r2SCAN+rVV10 run on CuPdTe3 (P2_1/m) finished: unit cell volume = 1926 Å³, number of atoms in the cell = 80
PBEsol run on γ′-TiCo3 finished: cell volume = 43.68 Å³, number of formula units Z = 1
r2SCAN+SOC run on TiTa2Al4 (I4/mmm) finished: unit-cell volume = 237.4 Å³, number of atoms in the cell = 14
r2SCAN run on Pd7Au (Fm-3m) finished: cell volume (Z = 4) = 489.0 Å³
PBE+D3(BJ) run on In2AlP3 (I-4m2) finished: unit cell volume = 285.1 Å³, number of atoms in the cell = 12, volume per atom = 23.76 Å³
r2SCAN+rVV10 run on WRuNi2 (I4/mmm) finished: unit cell volume (8 atoms) = 99.03 Å³
HSE06 run on Au2Ga2Sn (P-3m1) finished: cell volume (Z = 1) = 105.9 Å³, volume per atom = 21.17 Å³
r2SCAN run on Ga4Ta3NbO16 (I-42m) finished: unit cell volume = 582.0 Å³, number of formula units Z = 2, volume per atom = 12.12 Å³